Q: What does DFT (r2SCAN) give for V<sub>5</sub>Ga [Cmmm, orthorhombic]?
A: The largest spin moment within a sphere is 1.36 μB.

Q: What does DFT (r2SCAN) give for Li<sub>3</sub>Sc<sub>2</sub>PaS<sub>6</sub> [C2/m, monoclinic]?
A: The largest spin moment within a sphere is 0.92 μB.